First-principles data

barium peroxide (BaO2) (No. 141) / MACE-MPA-0 (machine-learned potential) / energy difference ΔE with respect to the I4/mmm phase: 792.5 meV atom⁻¹